DFT results

Q: What does r2SCAN meta-GGA give for VPd2 (space group No. 71)?
A: The mean field temperature is 623 K, the Curie Weiss temperature is -762 K, the magnon bandwidth is 250 meV and the fastest magnon speed is 110 km/s.

Q: What does r2SCAN meta-GGA give for Ca2RhO4 (space group No. 55)?
A: The mean field temperature is 255 K and the Curie Weiss temperature is 253 K.

Q: What does r2SCAN meta-GGA give for Ti2VIr (space group No. 131)?
A: The mean field temperature is 143 K, the Curie Weiss temperature is 121 K and the magnon bandwidth is 411 meV.

Q: What does r2SCAN meta-GGA give for Ba2MnS3 (space group No. 62)?
A: The mean field temperature is 176 K, the Curie Weiss temperature is -210 K and the magnon bandwidth is 20 meV.
In experiments on it, the Curie-Weiss temperature is -210 K (K2AgI3 type, Curie-Weiss fit above 300 K, magnetic susceptibility).

Q: What does r2SCAN+U give for AgCoF3 (space group No. 12)?
A: The mean field temperature is 52 K, the Curie Weiss temperature is -56 K, the magnon bandwidth is 9.3 meV and the fastest magnon speed is 5.2 km/s.

Task: estimate the r2SCAN+U+rVV10 result for RbCu2HfCl8 (space group P-1).
Answer: mean field temperature 287 K, Curie Weiss temperature 227 K, magnon bandwidth 563 meV and fastest magnon speed 30 km/s

Task: estimate the r2SCAN+U result for NaCu2H3S2O10 (space group C2/m).
Answer: mean field temperature 2.1 K, Curie Weiss temperature 0.43 K, magnon bandwidth 1.5 meV, fastest magnon speed 0.52 km/s and slowest magnon speed 0.05 km/s

Task: estimate the r2SCAN meta-GGA result for Sr7Ir4O19 (space group No. 2).
Answer: mean field temperature 265 K, Curie Weiss temperature -284 K, magnon bandwidth 59 meV and fastest magnon speed 21 km/s

Task: estimate the r2SCAN meta-GGA result for Sr2TiTaO6 (space group P4/mmm).
Answer: mean field temperature 400 K, Curie Weiss temperature 280 K, magnon bandwidth 687 meV and fastest magnon speed 58 km/s

Task: estimate the r2SCAN meta-GGA result for AlCrS3 (space group No. 62).
Answer: mean field temperature 168 K, Curie Weiss temperature 161 K, magnon bandwidth 50 meV and slowest magnon speed 0.41 km/s

Task: estimate the r2SCAN meta-GGA result for AlCrV2O6 (space group No. 146).
Answer: mean field temperature 325 K and Curie Weiss temperature -130 K

Q: What does r2SCAN meta-GGA give for Ca2GdBiO6 (space group No. 146)?
A: The mean field temperature is 0.45 K and the Curie Weiss temperature is 0.45 K.

Task: estimate the r2SCAN meta-GGA result for PdCr6S8 (space group No. 148).
Answer: mean field temperature 624 K and Curie Weiss temperature -465 K

Task: estimate the r2SCAN+U result for CaTiF5 (space group No. 15).
Answer: mean field temperature 7.8 K, Curie Weiss temperature 7.8 K and magnon bandwidth 8.1 meV

Task: estimate the r2SCAN meta-GGA result for CrPdAs (space group P-62m).
Answer: mean field temperature 848 K, Curie Weiss temperature 848 K and magnon bandwidth 237 meV

Task: estimate the r2SCAN meta-GGA result for NbCoRhCu (space group F-43m).
Answer: mean field temperature 284 K and Curie Weiss temperature -455 K

Task: estimate the r2SCAN meta-GGA result for Hf2Co2Ni (space group No. 71).
Answer: mean field temperature 277 K, Curie Weiss temperature 178 K and magnon bandwidth 581 meV

Task: estimate the r2SCAN meta-GGA result for Mg4VRh5 (space group No. 123).
Answer: mean field temperature 87 K, Curie Weiss temperature 87 K and magnon bandwidth 112 meV

Q: What does r2SCAN+U+rVV10 give for In2VCl2F2 (space group No. 12)?
A: The mean field temperature is 119 K, the Curie Weiss temperature is -122 K, the magnon bandwidth is 20 meV and the fastest magnon speed is 11 km/s.

Q: What does r2SCAN meta-GGA give for VPd4Cu (space group No. 47)?
A: The mean field temperature is 552 K, the Curie Weiss temperature is -451 K and the magnon bandwidth is 228 meV.

Task: estimate the r2SCAN+U result for CsCaTiF6 (space group No. 12).
Answer: mean field temperature 20 K, Curie Weiss temperature 20 K, magnon bandwidth 21 meV, spin wave stiffness 1.8 meV Å² and exchange stiffness 0.00 pJ/m

Task: estimate the r2SCAN meta-GGA result for Ba4CaHf3O12 (space group Im-3m).
Answer: mean field temperature 244 K, Curie Weiss temperature 222 K and magnon bandwidth 855 meV

Task: estimate the r2SCAN+U result for Cr2ReO6 (space group No. 136).
Answer: mean field temperature 205 K and Curie Weiss temperature 128 K

Q: What does r2SCAN meta-GGA give for ScTi4Pt5 (space group P4/mmm)?
A: The mean field temperature is 356 K and the Curie Weiss temperature is 282 K.